Ag3SnSe3 (space group R-3) / DFT (r2SCAN) / states at Fermi level with spin-orbit coupling: 0.31 per eV per atom